Simulation summary

Formula  Space group  System  Theory  Remark  Result
CsTbZnSe3  Cmcm  N on Se's site, site 4c at 0 0.95 0.25  r²SCAN+rVV10 with HSE06 band edges  further charges may be stable; 4f levels left out  transition level ε(0/-1) measured from the VBM 0.45 eV; transition level ε(0/-1) measured down from the CBM 2.53 eV
TiNb2Al  P4_2/mmc  -  r²SCAN  -  magnetization M 0.00 μ_B/atom
K4LaPu3O12  I4/mmm  -  r²SCAN shifted to the HSE06 gap  -  refractive index extrapolated to infinite wavelength 2.12; electronic part of the relative permittivity (εel) 4.49; refractive index n (λ = 589 nm) 2.27; double refraction at long wavelengths 0.030; Δn at 589 nm 0.006; optical absorption edge at 1 μm⁻¹ (direct transitions only) 2.58 eV
Ag2MgSiSe4  I-42m  -  r²SCAN  signs depend on the cell's orientation  d14 (SHG) -9.82 pm/V
Gd3Au3Sb4  I-43d  -  r²SCAN+rVV10  -  bulk elastic modulus 89 GPa
vacancy-ordered double perovskite thallium zirconium chloride  Fm-3m  -  HSE06  -  calculated lowest direct bandgap 4.69 eV; calculated Eg^SOC 4.50 eV; calculated direct gap Eg,dir with spin-orbit coupling included 4.66 eV
LiTaTe3O12  P1  -  r²SCAN shifted to the HSE06 gap  -  optical absorption edge at 1 μm⁻¹ (direct transitions only) 3.92 eV; calculated onset–gap separation (E_onset − E_gap) 0.43 eV; optical absorption edge at 10 μm⁻¹ (direct transitions only) 4.35 eV; direct absorption coefficient at 589 nm 0.00 per μm; theoretical maximum power conversion efficiency of a 0.5 μm thick solar cell from direct absorption 0.3 %
Mg2Cd2Se3Te  Pm  -  PET-OMat-S (machine-learned potential)  -  bulk elastic modulus 41 GPa
Pd4Sn(1 0 0) slab  Fdd2  thickness t = 4.8 Å  HISS  doubtful: the cells may differ in a second way, such as a distortion that only some of them made, so their differences needn't come from the stated change  WF 5.16 eV
Zn2STe  P3m1  (11-20) plane strained biaxially by +1.2%  Stillinger-Weber (force field)  -  atomic volume 24.5 Å^3/atom
double perovskite Sr2DyNbO6  -  Eu at the Dy position, in the growth limit that most favours this defect  r²SCAN with HSE06 band edges  -  E_f(q = +2, EF = E_VBM) -2.19 eV; E_f(q = +1, EF = E_VBM) -1.35 eV; E_f(q = 0, EF = E_VBM) -0.05 eV; E_f(q = -1, EF = E_VBM) 3.65 eV
Y3PtAg2In3  P-62m  -  r²SCAN  -  atomic volume 22.7 Å^3/atom